Computed values

| compound | space group | case | method | remark | result |
|---|---|---|---|---|---|
| rubidium lithium cadmium oxide RbLiCd3O4 | Cm | - | HSE06 | - | lowest q = 0 optical phonon frequency ν_opt (minus sign if imaginary) 58.59 cm⁻¹ |
| Ti-Nb-Ga compound TiNb2Ga3 | Cmmm | - | MACE-MPA-0 (machine-learned potential) | - | lowest q = 0 optical phonon frequency ν_opt (minus sign if imaginary) 118.5 cm⁻¹ |
| MgSc2Se2Te2 | P1 | on the lattice of MgGa2Se2Te2 | r2SCAN | - | lowest q = 0 optical phonon frequency ν_opt (minus sign if imaginary) 55.51 cm⁻¹; average high-frequency dielectric constant 6.359; mean long-wavelength refractive index 2.522 |
| RhCu2Al3 | P4/mmm | - | PBEsol | - | lowest q = 0 optical phonon frequency ν_opt (minus sign if imaginary) 116.4 cm⁻¹ |
| Ag3SeO4F | P-43m | - | PBEsol | - | lowest q = 0 optical phonon frequency ν_opt (minus sign if imaginary) 31.90 cm⁻¹ |
| MgGa2Se2Te2 | C2 | - | BEEF-vdW | - | lowest q = 0 optical phonon frequency ν_opt (minus sign if imaginary) 58.18 cm⁻¹ |
| rubidium lithium scandium antimonide RbLi2ScSb2 | P-3m1 | - | MACE-MPA-0 (machine-learned potential) | - | lowest q = 0 optical phonon frequency ν_opt (minus sign if imaginary) 46.73 cm⁻¹ |
| ZrNiCuAl | P-3m1 | - | HSE06 | - | lowest q = 0 optical phonon frequency ν_opt (minus sign if imaginary) 123.6 cm⁻¹ |
| Au2GeSe3 | Cm | - | PBEsol | - | lowest q = 0 optical phonon frequency ν_opt (minus sign if imaginary) -79.23 cm⁻¹ |
| Mn-Fe-Ni compound MnFe8Ni3 | Pmmm | - | PBEsol | - | lowest q = 0 optical phonon frequency ν_opt (minus sign if imaginary) 137.2 cm⁻¹ |
| HfSnSe2Te2 | C2/m | (100) biaxial strain, ε = -1% | r2SCAN+D3(BJ) | doubtful: it relaxed to a cell whose proportions differ from the given one's by over 8% | lowest q = 0 optical phonon frequency ν_opt (minus sign if imaginary) 33.47 cm⁻¹ |
| indium tin antimonide In2SnSb | R3m | - | MACE-MPA-0 (machine-learned potential) | - | lowest q = 0 optical phonon frequency ν_opt (minus sign if imaginary) 51.84 cm⁻¹ |
| Cu2GaBiO6 | R3 | - | SevenNet-0 (machine-learned potential) | - | lowest q = 0 optical phonon frequency ν_opt (minus sign if imaginary) 91.72 cm⁻¹ |
| Mn-Pt compound MnPt5 | P4/mmm | - | r2SCAN | not the ground state | lowest q = 0 optical phonon frequency ν_opt (minus sign if imaginary) 49.29 cm⁻¹ |
| CdS | P63mc | - | PBEsol | - | lowest q = 0 optical phonon frequency ν_opt (minus sign if imaginary) 20.37 cm⁻¹ |
| AgLiHgSiTe4 | I-4 | - | SevenNet-l3i5 (machine-learned potential) | - | lowest q = 0 optical phonon frequency ν_opt (minus sign if imaginary) 29.19 cm⁻¹ |
| RbKI2O6 | Pm | - | r2SCAN | - | lowest q = 0 optical phonon frequency ν_opt (minus sign if imaginary) -47.76 cm⁻¹; average high-frequency dielectric constant 3.369; mean long-wavelength refractive index 1.836 |
| Ta-Rh-In compound TaRh2In | Fm-3m | - | MACE-MPA-0 (machine-learned potential) | - | lowest q = 0 optical phonon frequency ν_opt (minus sign if imaginary) 104.6 cm⁻¹ |
| Sc3GeS2 | P-3m1 | - | PBEsol | - | lowest q = 0 optical phonon frequency ν_opt (minus sign if imaginary) 131.7 cm⁻¹; phonon-limited basal-plane resistivity at 300 K 39.11 uOhm cm; phonon-induced electrical resistivity in the c direction at 300 K 47.16 uOhm cm; electron-phonon coupling constant λ 0.413; mean free path l_e of conduction electrons at 300 K 4.652 nm |
| Sr-Mg-Cu compound SrMg3Cu2 | P6/mmm | - | PET-OMat-S (machine-learned potential) | - | lowest q = 0 optical phonon frequency ν_opt (minus sign if imaginary) 76.44 cm⁻¹ |
| La-In compound La3In2 | I4/mmm | - | PBEsol | - | lowest q = 0 optical phonon frequency ν_opt (minus sign if imaginary) 31.68 cm⁻¹ |
| Y2IrNi3 | R-3m | - | PBEsol | - | lowest q = 0 optical phonon frequency ν_opt (minus sign if imaginary) 106.8 cm⁻¹ |
| strontium palladium platinum oxide SrPdPt2O6 | Cmmm | (100) biaxial strain, ε = +3% | HSE06 | - | lowest q = 0 optical phonon frequency ν_opt (minus sign if imaginary) 110.3 cm⁻¹ |
| Zn-Al compound ZnAl3 | I4/mmm | - | LDA | - | lowest q = 0 optical phonon frequency ν_opt (minus sign if imaginary) 132.8 cm⁻¹ |
| Au-Rh compound AuRh | P-6m2 | with the lattice vectors of IrRh | MACE-MPA-0 (machine-learned potential) | - | lowest q = 0 optical phonon frequency ν_opt (minus sign if imaginary) 105.3 cm⁻¹ |
| Hg5ZnS3Se3 | P3m1 | - | Stillinger-Weber (force field) | - | lowest q = 0 optical phonon frequency ν_opt (minus sign if imaginary) 25.64 cm⁻¹ |
| lithium yttrium sulfide LiYS2 | P-3m1 | - | SOGGA | - | lowest q = 0 optical phonon frequency ν_opt (minus sign if imaginary) 127.2 cm⁻¹; average high-frequency dielectric constant 6.425; mean long-wavelength refractive index 2.535; signed birefringence (n_ε − n_ω) -0.258 |
| AlAsGeSe | P3m1 | - | r2SCAN+D3(BJ) | - | lowest q = 0 optical phonon frequency ν_opt (minus sign if imaginary) 62.20 cm⁻¹ |
| CMo2 | P-3m1 | +1.5% biaxial strain parallel to (10-10), zero out-of-plane strain | PET-OMAD-S (machine-learned potential) | - | lowest q = 0 optical phonon frequency ν_opt (minus sign if imaginary) 159.2 cm⁻¹ |
| MgCN2 | R-3m | at 16 GPa | PBEsol | - | lowest q = 0 optical phonon frequency ν_opt (minus sign if imaginary) 305.4 cm⁻¹ |
| C3H6N6O5 | P2_1/c | under 6 GPa | rVV10 | - | lowest q = 0 optical phonon frequency ν_opt (minus sign if imaginary) -127.2 cm⁻¹ |
| magnesium yttrium gallium germanide MgYGaGe2 | P3m1 | - | HSE06 | - | lowest q = 0 optical phonon frequency ν_opt (minus sign if imaginary) 94.64 cm⁻¹ |